According to r²SCAN, Ac2Au3Al4Ge in P-4m2 has a DOS at the Fermi level (SOC included) of 0.37 per eV per atom.
At the r²SCAN level, Li4Pu3ZrSe8 in R-3m shows a DOS at the Fermi level (SOC included) of 0.64 per eV per atom.
At the r²SCAN level, SrPt in Cmcm shows a DOS at the Fermi level (SOC included) of 0.14 per eV per atom.
At the r2SCAN+rVV10 level, La5Bi2Sb2 in Cmce shows a DOS at the Fermi level (SOC included) of 0.84 per eV per atom.